orthorhombic Mg₃CdO₄ in #31 / r2SCAN / heat capacity per unit mass at 300 K: 0.611 J/g·K
RuIn3 in P42/mnm / r2SCAN / heat capacity per unit mass at 300 K: 0.217 J/g·K
rhombohedral BaHf(BO₃)₂ in #167 / r2SCAN / heat capacity per unit mass at 300 K: 0.380 J/g·K